First-principles data

At the PBE+D3(BJ) level, a sheet of Bi4AsTe4Cl [C2/m] (1 layer) shows a cleavage energy of 0.46 J/m^2.